Simulation summary

Compound & Symmetry & Functional & Result \\
\hline
scandium yttrium aluminum nitride (Sc2Y2AlN5) & R3m, rhombohedral & PET-OMAD-S (machine-learned potential) & volume of the unit cell (hexagonal axes, 30 atoms) 354.0 Å³ \\
Cu-Al compound Cu4Al & R-3m, rhombohedral & EAM (force field) & volume of the unit cell (hexagonal axes, 15 atoms) 185.8 Å³; volume per atom 12.39 Å³ \\
C10H12N4O3 & P21, monoclinic & r2SCAN+rVV10 & volume of the unit cell 482.0 Å³; number of formula units Z 2 \\
rubidium barium dysprosium bromide (RbBaDyBr6) & P-31c, trigonal & r2SCAN+rVV10 & volume of the unit cell (18 atoms) 722.2 Å³ \\
cesium beryllium arsenide (Cs4BeAs2) & R-3m, rhombohedral & PBEsol & volume of the unit cell (hexagonal axes) 870.1 Å³; number of atoms in the cell 21 \\
silver tantalum fluoride (AgTa2F12) & P-1, triclinic & PBE & volume of the unit cell (Z = 1) 268.1 Å³; volume per atom 17.87 Å³ \\
ordered SnTe0.2S0.8 & Cc, monoclinic & r²SCAN & volume of the unit cell 1113 Å³; number of atoms in the cell 40 \\
CO2 & P6222, hexagonal & PBEsol & volume of the unit cell (9 atoms) 72.50 Å³ \\
MgTi5Al2 & Cmmm & EAM (force field) & volume of the unit cell (16 atoms) 295.8 Å³ \\
CdInGaSe4 & I-4 & r²SCAN & volume of the unit cell 384.4 Å³; number of atoms in the cell 14 \\
Cr-Mn-Rh-Al compound CrMnRh4Al2 & P4/mmm, tetragonal & PBEsol & volume of the unit cell (Z = 1) 106.1 Å³ \\
ordered MgSn0.5Si0.5O3 & R3, rhombohedral & PBEsol & volume of the unit cell (hexagonal axes, 30 atoms) 300.1 Å³ \\